First-principles data

At the r2SCAN and r2SCAN+rVV10 level, MoW2Se6 in P-6m2 shows a refractive index for light polarized perpendicular to the c axis of 3.803 and a refractive index for polarisation parallel to the c-axis of 2.368. According to r²SCAN, Cu5Pt2 in C2/m has a density of states at the Fermi level with spin-orbit coupling of 0.31 per eV per atom and an atomization energy per atom with SOC of 4.37 eV per atom. According to r²SCAN, TiHfCSe in R3m has a Se 4p-band center vs. EF (occupied states) of -4.97 eV. According to r2SCAN+rVV10, a film of ScSb (100) on CrN (100) has a shortest nearest-neighbor distance across the interface of 2.27 Å and an interface dipole of 0.47 eV. At the r²SCAN level, the N_O–F_i pair in ZnGaInO4 in P2/m (compositionally ordered alloy) (remark: N_O–F_i can rearrange into a lower defect; F_i can rearrange into a lower defect) shows a complex binding energy for N_O^{0} + F_i^{-} → (N_O-F_i)^{-} (isolated defects minus complex) of -0.05 eV and a complex binding energy for N_O^{-} + F_i^{-} → (N_O-F_i)^{2-} (isolated defects minus complex) of -0.42 eV. At the r²SCAN level, AuAgCaSr in Amm2 shows a ρ × λ (worst axis) of 20.3 ×10⁻¹⁶ Ω m². At the r²SCAN level, BiY4Te3 in I4/mmm shows a D(E) averaged from about 0.2 eV below to about 0.2 eV above EF of 0.501 states/eV per atom. According to r²SCAN, ZrNi2Ga5 in I4/mmm has a spectral position of the reflectivity minimum of 400 nm and a reflectivity at the dip of 49 %. According to HSE06, TaZr3N4 in Pmm2 has a theoretical electronic band gap of 0.00 eV. At the r²SCAN level, MnW5 in Cmmm shows an enthalpy of formation of 0.11 eV per atom. According to r²SCAN, GaPtO4 in I4_1md (at a temperature of 600 K) has a frequency below which phonons contribute 50% of κL in 100 nm grains of 105 cm⁻¹ and a frequency below which phonons contribute 90% of κL in 100 nm grains of 205 cm⁻¹. According to r2SCAN+rVV10, ordered SrAg2Sb1.5As0.5 in P-4m2 has a shear modulus G of 18.4 GPa, a tensile modulus of 50.3 GPa, a Poisson's ratio ν of 0.37, a D_calc of 7.02 g/cm3, a bulk modulus of 64.1 GPa and an A^U of 0.08. At the PBEsol level, ordered Sr0.25Ca0.75Mg in P4/mmm shows a D(E) averaged from about 0.4 eV below to about 0.4 eV above EF of 0.861 states/eV per atom. At the r2SCAN+rVV10 level, TiLiKSe3 in C2/c shows a ΔE_hull of 17 meV per atom, a cohesive energy of 4.00 eV per atom and a D_calc of 3.68 g/cm3. At the PBEsol level, WAu5 in P-62m (-1.2% biaxial strain in the (0001) plane) shows a cell volume per atom of 16.6 Å^3/atom. According to r2SCAN+rVV10, amorphous C58H12N14Si16 (2.920 g/cm3) (remark: a learned potential made the glass; the glass is under strong stress; the alloy has partly unmixed) has a P of 13.1 GPa. At the r²SCAN level, the (100) face of Zr3La2Si4 in P2_1/c shows a surface formation energy of 1.16 J/m². According to HSE06, ZnCuMn3Hf in R3m has a minimum optical phonon frequency ω_min at the Γ point (imaginary modes negative) of 138.1 cm⁻¹. At the HSE06+SOC level, hole transport in Ba3P3N7 in P2/c shows a thermoelectric power (TEP) at 600 K with doping of 1e+18 per cubic centimetre of 715 μV/K, a thermoelectric power (TEP) at 600 K with doping of 1e+19 per cubic centimetre of 517 μV/K, a thermoelectric power (TEP) at 600 K with doping of 1e+20 per cubic centimetre of 319 μV/K and a thermoelectric power (TEP) at 600 K with doping of 1e+21 per cubic centimetre of 124 μV/K. According to r2SCAN+U, V4O3F9 in P1 has an electron effective mass for density of states calculations of 5.6 m_e, a NC (300 K) of 3.3e+20 cm⁻³, an energy offset of the next same-spin conduction band of 0.33 eV, an energy distance to the bottom of the conduction band of opposite spin of 0.43 eV, an effective hole mass of 7.3 m_e and a density of states effective mass of holes of 6.8 m_e. According to PBEsol+D3(BJ), tetragonal CHN in I4mm (at 2 GPa) has a CBM effective mass of 1.74 m_e. According to r²SCAN, Ru5NbSc2B2 in P4/mbm has an absolute value of the nuclear quadrupole coupling constant of niobium of 33.4 MHz, a frequency of the uppermost Nb NQR line of 5.57 MHz, a principal EFG component Vzz at the B site of 0.05 ×10²¹ V/m², a B quadrupolar asymmetry parameter ηQ of 0.79, an absolute value of the nuclear quadrupole coupling constant of boron of 0.048 MHz and a frequency of the uppermost B NQR line of 0.026 MHz. According to an optimally tuned hybrid with spin-orbit coupling, LaPO4 in P2_1/c (structure from r2SCAN relaxation) has a theoretical electronic band gap of 9.00 eV. Measurements on LaPO4 (P21/c) find a band gap of 8.7 eV. At the HSE06 level, HfVF6 in Fm-3m shows a theoretical lowest direct bandgap of 4.07 eV and a theoretical band gap with SOC of 3.94 eV.